Calculated properties

## Ba2CaSnTe4 (barium calcium tin telluride) (space group #10)
DFT (r2SCAN) results
remark: doubtful
CBM effective mass: 0.41 mₑ

## Na2WTe4O12 (space group C2/c)
DFT (r2SCAN) results
band-gap shift per unit pressure: -104 meV/GPa
calculated band gap volume deformation potential: 3.80 eV
calculated dE_g^dir/d ln V: 3.25 eV
inverse volume compressibility: 36.4 GPa

## Sr2V3O8(OH) (space group P21/m)
r2SCAN+U results
remark: has imaginary modes
maximum imaginary frequency in the phonon spectrum (given as negative): -26 cm^-1
maximum phonon wavenumber: 3170 cm^-1
highest long-wavelength LO phonon frequency ω_LO: 3170 cm^-1

## intermetallic Mg5AuZn4 (space group #123)
DFT (r2SCAN) results
real part of the dielectric function at 633 nm: -31
absorptive part ε_2 of the complex permittivity for 633 nm light: 10

## PdPt3In2Te6 (space group P-3m1)
r2SCAN+rVV10 results
⟨V_Bader⟩(Pd): 18.7 Å³
⟨V_Bader⟩(Pt): 22.4 Å³
⟨V_Bader⟩(In): 21.4 Å³
⟨V_Bader⟩(Te): 27.7 Å³

## Rb2Li14Pb3O14 (rubidium lithium lead oxide) (space group #71), negative charge carriers (e⁻)
HSE06 + spin-orbit coupling results
thermopower at 600 K for a doping level of 1e+18 cm⁻³: -512 uV/K
thermopower at 600 K for a doping level of 1e+19 cm⁻³: -316 uV/K
thermopower at 600 K for a doping level of 1e+20 cm⁻³: -139 uV/K
thermopower at 600 K for a doping level of 1e+21 cm⁻³: -36 uV/K

## Ti4GeSbN2 (space group #187)
DFT (r2SCAN) results
calculated E_gap: 0.00 eV

## In3Ga5Se5S3 (space group #156), at 1 GPa
rev-vdW-DF2 results
calculated E_gap: 0.57 eV

## Rb2AgCuF6 (rubidium silver copper fluoride) (space group #225)
hybrid DFT (HSE06) results
calculated E_gap: 1.36 eV

## Zn4TeSe3 (space group #215), Se on the Zn site (Se_Zn), in the growth that favours it most
r2SCAN+rVV10 with HSE06 band edges results
remark: further charges may be stable
ΔE_f(q = +2) with the Fermi energy at the VBM: 2.08 eV
ΔE_f(q = +1) with the Fermi energy at the VBM: 2.17 eV
ΔE_f(q = 0) with the Fermi energy at the VBM: 2.57 eV
ΔE_f(q = -1) with the Fermi energy at the VBM: 4.15 eV
ΔE_f(q = -2) with the Fermi energy at the VBM: 5.56 eV

## MnAu2Zn2 (space group C2/m)
DFT (r2SCAN) results
max. atomic-sphere spin moment m_s: 4.12 μ_B

## CrRhAs (chromium rhodium arsenide) (space group #189), (10-10) face, 16.6 Å film
DFT (r2SCAN) results
remark: not the ground state
total magnetic moment per atom: 1.31 μB/atom

## Ca3Al2As4 (calcium aluminum arsenide) (space group #15), C incorporated on the As sublattice (C_As), site 8f at 0.15 0.09 0.94
r2SCAN with HSE06 band edges results
E(-1/0) - E_VBM: 0.01 eV
E_CBM - E(-1/0): 1.72 eV

## AgIn4AlTe8 (space group P-42m), at 600 K
r2SCAN+rVV10 results
a-axis phonon thermal conductivity κ_ph: 0.94 W/m·K
LTC along the b-axis: 0.94 W/m·K
κ_L,c: 0.53 W/m·K

## Sr2ZnSnS5 (strontium zinc tin sulfide) (space group #36)
DFT (r2SCAN) results
S 3p-band center vs. VBM (occupied states): -1.93 eV

## LiNbO3-type ZnSnO3 (space group R3c), +0.75% uniaxial strain along [0001]
rigid-ion Morse (force field) results
atomic volume: 11.1 Å3/atom

## ZnCd4SSe4 (space group #44), +4.5% shear strain between [100] and [010]
hybrid DFT (HSE06) results
mean NN distance: 2.579 angstrom
shortest Cd nearest-neighbour distance: 2.563 angstrom
d_max from Cd to its first coordination shell: 2.648 angstrom

## Rb2UPuO6 (rubidium uranium plutonium oxide) (space group #225)
r2SCAN+U results
Rb 4p electron count per atom (filled states): 5.9
Rb 4p-band center vs. VBM (occupied states): -9.54 eV
U 6d electron count per atom (filled states): 1.8
U 6d-band center vs. VBM (occupied states): -3.56 eV
U 5f electron count per atom (filled states): 2.4
U 5f-band center vs. VBM (occupied states): -2.45 eV

## quasi-skutterudite Ca3Rh4Sn13
DFT (r2SCAN) results
Rh 4d electron count per atom (filled states): 8.5
centre of gravity of the occupied Rh 4d states with respect to the Fermi energy: -2.82 eV
Sn 5s electron count per atom (filled states): 1.5
centre of gravity of the occupied Sn 5s states with respect to the Fermi energy: -7.22 eV
Sn 5p electron count per atom (filled states): 2.6
centre of gravity of the occupied Sn 5p states with respect to the Fermi energy: -3.12 eV

## intermetallic Y6Ir5Cu (space group #71)
DFT (r2SCAN) results
remark: metallic, and in good metals electrons carry most of the heat
Pugh's ratio B/G: 2.70
longitudinal sound velocity: 4.20 km s⁻¹
speed of sound (transverse waves): 2.09 km s⁻¹
average acoustic velocity: 2.35 km s⁻¹
Debye temperature θ_D: 257 K
glass limit of κ_lat: 0.63 W/m·K

## intermetallic Pd5Li (space group #65)
SevenNet-l3i5 (machine-learned potential) results
bulk modulus: 141 GPa

## H2CdF4 (space group C2/m)
PBEsol+D3 results
remark: doubtful: it includes the strain energy of another functional's geometry
ΔE_f: -1.88 eV per atom

## EuSiF6 (space group #166)
DFT (r2SCAN) results
V_zz(Eu): 1.37 ×10²¹ V/m²
EFG asymmetry parameter η at the Eu site: 0.00
Eu quadrupolar coupling constant C_Q (absolute value): 30.0 MHz
highest-frequency Eu NQR line: 9.00 MHz
V_zz(Si): -0.26 ×10²¹ V/m²
EFG asymmetry parameter η at the Si site: 0.00

## InTe-II
r2SCAN+rVV10, from the Fermi surface results
average unscreened plasma frequency: 6.77 eV

## C12H12BN8Tl (space group P-1), (001) surface, ending in H (out of NH) over half a plane of C2H2, C, H, N (out of NH) and Tl, from the bulk band edges
hybrid DFT (HSE06) results
valence band maximum below the vacuum level: 5.86 eV

## ZnAuF6 (zinc gold fluoride) (space group #14), at 300 K
DFT (r2SCAN) results
median MFP of heat-carrying phonons: 17 nm
median v_g (heat carriers): 2.3 km s⁻¹
median relaxation time of heat-carrying phonons: 7.0 ps

## amorphous Ge25Te75
a learned potential results
mass density: 5.330 g/cc
atomic number density: 28.19 atoms/nm³
⟨r⟩: 2.666

## Ag3Zn2SbO6 (space group #167), plane: (0 0 1), donors: 10, acceptors: 10, bias: 0.3, permittivity: 2.01
HSE06 with spin-orbit coupling, on the junction's k-mesh results
calculated bandgap of the junction crystal including SOC: 1.78 eV

## HgGaSe2 (mercury gallium selenide) (space group #140), at 4 GPa
GAM results
average DOS within approximately ±0.2 eV of the Fermi level: 0.462 states/eV per atom

## intermetallic NbV2Pt (space group #131)
DFT (r2SCAN) results
max. atomic-sphere spin moment m_s: 1.13 μ_B
energy of the most stable non-altermagnetic spin configuration with respect to the most stable altermagnetic one: -61 meV per magnetic atom

## CaGeO3 (space group #15)
DFT (r2SCAN) results
Ge–O nearest-neighbor distance: 1.71 angstrom
Ca–O nearest-neighbor distance: 2.25 angstrom

## intermetallic Ir8AgAu (space group #10)
HSE03 results
atomic volume: 14.6 Å3/atom